Simulation summary

formula & space group & theory & result \\
\hline
CuAlTe2 & I-42d, no. 122 & r²SCAN+rVV10 & elastic compliance sum S11 + S12 at 0 K 13.8 1/TPa; compliance coefficient S13 (0 K) -8.00 1/TPa; compliance coefficient S33 (0 K) 21.6 1/TPa \\
ε1-Cu3Ge & Pmmn, no. 59 & r²SCAN & compliance coefficient S11 (0 K) 6.82 1/TPa; compliance coefficient S22 (0 K) 7.94 1/TPa; compliance coefficient S33 (0 K) 8.09 1/TPa; compliance coefficient S12 (0 K) -2.29 1/TPa; compliance coefficient S13 (0 K) -2.44 1/TPa; compliance coefficient S23 (0 K) -3.10 1/TPa \\
zircon-type LuVO4 & - & r²SCAN & elastic compliance sum S11 + S12 at 0 K 3.71 1/TPa; compliance coefficient S13 (0 K) -1.09 1/TPa; compliance coefficient S33 (0 K) 3.78 1/TPa \\